{"formula": "C12H8Eu2N4O14", "sg": "C2/c", "xc": "r²SCAN+rVV10", "in-plane m_h* [m0]": 3.5, "effective hole mass for density of states calculations [m0]": 3.4, "valence-band effective DOS at room temperature [cm^-3]": 1.6e+20, "ΔE to next VB (same spin) [eV]": 0.02, "separation of the valence-band edges of the two spin channels [eV]": 0.03}
{"formula": "PuSr2Br6", "sg": "C2/m", "xc": "r²SCAN+rVV10", "in-plane m_h* [m0]": 3.5, "effective hole mass for density of states calculations [m0]": 5.4, "valence-band effective DOS at room temperature [cm^-3]": 3.2e+20, "ΔE to next VB (same spin) [eV]": 0.00}